When AgPmSrS$_{3}$ [P2$_{1}$/m, monoclinic] is calculated with r²SCAN (remark: 4f levels left out), the energy above the hull (EAH) is 12 meV/atom and the D$_{calc}$ is 4.87 g/cm^3.

When AlGaMgTe$_{4}$ [I-4, tetragonal] is calculated with r2SCAN+rVV10, the energy above the hull (EAH) is 2 meV/atom, the crystal binding energy relative to isolated atoms is 3.29 eV atom⁻¹, the D$_{calc}$ is 4.66 g/cm^3 and the ΔE$_{f}$ with SOC is -0.620 eV atom⁻¹.